Formula; Symmetry; Method; Result
tetragonal Ta4BP; P4/mcc; r2SCAN meta-GGA; cell volume V (Z = 2) 173.6 Å³
monoclinic Ca2Os2Si2C; C2/m; HSE06 hybrid DFT; "cell volume V 242.0 Å³; number of formula units Z 2"
orthorhombic SrAg; Pnma; r2SCAN+rVV10; "cell volume V (40 atoms) 1237 Å³; volume per atom 30.92 Å³"
hexagonal NbAg2; P6/mmm; DFT (PBEsol); cell volume V (3 atoms) 50.03 Å³